crystal  symmetry  system  method  remark  result
Mg2NbO6Sc  R3, rhombohedral  -  DFT-PBE  -  net moment 0.0 μB/atom
orthorhombic CoO3Y  -  temperature: 300  DFT-r2SCAN  -  lattice thermal conductivity in its best direction at 300 K by the Boltzmann equation in r2SCAN 10.38 W/(m K); mean lattice thermal conductivity with one isotope of each element at 300 K by the Boltzmann equation in r2SCAN 10.36 W/(m K); share of the heat-carrying phonons' scattering that is by four-phonon collisions at 300 K by the Boltzmann equation in r2SCAN 4 %; free path beyond which half of the heat is carried at 300 K by the Boltzmann equation in r2SCAN 53.7 nm
BeHfO3  R-3c, rhombohedral  -  DFT-r2SCAN  -  density 7.49 g/cm³; energy above competing phases 125 meV/atom; cohesive energy 7.08 eV/atom
zinc-blende BeS  F-43m  -0.5% uniaxial strain along [110]  DFT-PBEsol  -  shear modulus (Hill average) 66.50 GPa; Young's modulus (Hill average) 162.9 GPa; energy relative to the unstrained cell 0.237 meV/atom; uniaxial stress, positive in tension -0.863 GPa; Poisson's ratio (Hill average) 0.225
GdMg6  R-3m  -  DFT-PBE  -  largest atomic moment 7.15 μB; magnetisation 0.00 T; size of the spin polarisation at Fermi level 0.0 %; lead of parallel spins over the best other order -15 meV per magnetic atom
monoclinic DyNiO3  -  -  r²SCAN+U  4f moments left out  largest atomic moment 1.47 μB; magnetisation 0.22 T; lead of parallel spins over the best other order 29 meV per magnetic atom
β-Si2Sr  -  -  DFT-PBEsol  -  resistivity from phonons at 300 K (in the basal plane) 25.55 μΩ cm; resistivity from phonons at 300 K (along c) 47.67 μΩ cm; electron-phonon coupling constant λ 0.371; electrons' mean free path at 300 K 8.566 nm
Pt3Sb4Th3  I-43d, cubic  -  DFT-r2SCAN  -  density 11.99 g/cm³; energy above competing phases -219 meV/atom; cohesive energy 5.78 eV/atom
BeF4Mn  Cmcm, orthorhombic  -  r²SCAN+U  -  volume 12 Å³/atom
AlAu2Cu  I-4m2, tetragonal  -  DFT-r2SCAN  -  resistivity times mean free path, ρλ (in the basal plane) 10.60 10⁻¹⁶ Ω m²; resistivity times mean free path, ρλ (along c) 15.47 10⁻¹⁶ Ω m²; Poisson's ratio (Hill average) 0.424
CoNi6O7  R3m, rhombohedral  -  r²SCAN+U  -  volume 9 Å³/atom
Cd7LiO32PdRh15  Cm, monoclinic  gap: HSE06, wavelength: 589, thickness: 500  r²SCAN with independent particles and HSE06's gap, where absorption reaches 1 per μm  -  photon energy at which absorption reaches 1 per μm 1.78 eV